First-principles data

MgLuCsO3 in Cmcm was studied in r2SCAN+rVV10, where its density equals 6.78 g/cm3, its decomposition energy (negative if stable) equals 87 meV/atom and its cohesion energy equals 5.51 eV per atom.
Al3N2As in P3m1 was studied in PBEsol, where its electronic DOS in a window of about ±0.2 eV centered on the Fermi energy equals 0.213 states/eV per atom, its ħω_p (directional average) equals 4.568 eV, its ωp (basal plane) equals 4.925 eV, its c-axis Drude plasma frequency equals 3.751 eV, its ⟨ρλ⟩ (orientational average) equals 17.45 10⁻¹⁶ Ω m² and its basal-plane resistivity scaling figure of merit (ρ0λ) equals 15.51 10⁻¹⁶ Ω m².
TiZrPbSrO6 in Pmm2 was studied in PBEsol, where its density equals 6.609 g/cm3, its mean nearest-neighbor separation equals 2.050 Å, its lattice constant a equals 5.618 Å, its b-axis lattice constant equals 5.645 Å, its cell length c equals 4.198 Å and its mean distance between the strontium site and the 4 closest atoms equals 2.610 Å.
Mn2SrN2 in I4/mmm was studied in r2SCAN, where its maximum eigenvalue of the hole effective-mass tensor equals 1.29 m_e, its separation ΔE between the top valence band and the next lower band at the hole band edge equals 0.14 eV, its minimum CB to CB+1 separation ΔE_min around the CBM equals 0.38 eV and its minimum energy spacing between the highest and second-highest valence bands near the band edge equals 0.00 eV.
In2MgLi in I4/mmm (wavelength: 250, thickness: 10) was studied in PBEsol, where its plasma energy (minimum over polarisation directions) equals 7.70 eV, its second-largest principal plasma energy ħω_p as a fraction of the largest equals 1, its R at 250 nm equals 80 %, its −Re(ε)/Im(ε) at a wavelength of 250 nm equals 3.07, its L* equals 87 and its CIELAB a* equals 1.
AgLiGe in P63/mmc was studied in LDA, where its ΔEf equals -0.21 eV per atom.
Within evGW0 from r2SCAN, lithium metasilicate in Cmc21 is found to have a minimum vertical QP gap in eigenvalue-only self-consistent GW with fixed W (evGW0) of 9.65 eV.
A sheet of W2SSe3 in Pmn21 (3-layer-thick film) was studied in PBE+D3(BJ), where its cleavage energy equals 0.61 J/m².